Calculated properties

Ba₃GeSe₄ (Pmn2₁)
functional: r²SCAN+rVV10
distance to the next valence band: 0.00 eV

Cd₂Sn₂AsP₃ (C2)
functional: r²SCAN+rVV10
distance to the next valence band: 0.05 eV

C₂₄H₂₈B₂N₁₆O₂Sr (P1̄)
functional: r²SCAN+rVV10
distance to the next valence band: 0.04 eV

Rb₂BaSnSe₄ (I4̄2m)
functional: r²SCAN+rVV10
distance to the next valence band: 0.00 eV